Calculated properties

[PBEsol] MgY2S4 in Cmc2_1, orthorhombic, neutral Vac_Y (6-fold site), 28-atom simulation cell, with respect to the elemental phases: defect formation enthalpy ΔH_f = 8.99 eV
[r²SCAN] CuAg5 in Cmmm, orthorhombic, +3% (001) biaxial strain: strain energy = 4.439 meV per atom, half-trace of the in-plane stress tensor (compression negative) = 1.248 GPa
[r2SCAN+SOC] ordered W0.5Mo0.5Se2 in P-6m2, hexagonal, conduction electrons (remark: The undoped crystal's own electrons and holes change the coefficient by 10 μV/K or more up to 10¹⁸ per cm³ at 900 K, and the second set's often at heavier doping and lower temperature too. Those values hang on the gap, and on giving electrons and holes the same relaxation time. r2SCAN usually makes a gap too narrow. HSE06 gives these bands a gap of 1.27 eV): thermopower at 300 K for a doping level of 1e+18 cm⁻³ = -597 uV/K, thermopower at 300 K for a doping level of 1e+19 cm⁻³ = -400 uV/K, thermopower at 300 K for a doping level of 1e+20 cm⁻³ = -217 uV/K, thermopower at 300 K for a doping level of 1e+21 cm⁻³ = -75 uV/K
[r²SCAN] Sr2CaPd7B2 in R-3m, rhombohedral: bulk modulus B = 103 GPa